Calculated properties

Calculations on Ta₂MoO₆ in P4₂/mnm with r2SCAN+U yield a shear modulus of 92.8 GPa, a Young's modulus of 245 GPa, a Poisson's ratio (μ) of 0.32, a ρ_calc of 8.56 g/cm³, an inverse volume compressibility of 226 GPa and a universal anisotropy index A^U of 2.1.
With PBEsol+SOC, we obtain for KSmS₂ in R3̄m a N(E) within ~0.2 eV of E_F of 1.947 states/eV per atom, a largest on-site spin moment of 5.099 Bohr magnetons and a maximum absolute site-resolved orbital moment m_orb of 2.007 Bohr magnetons.